1. CaPtAl2 (No. 63): r²SCAN elastic constant (C11) 172 GPa, elastic constant (C12) 35.4 GPa, elastic constant (C13) 72.2 GPa, elastic constant (C22) 86.7 GPa, elastic constant (C23) 27.8 GPa, elastic constant (C33) 133 GPa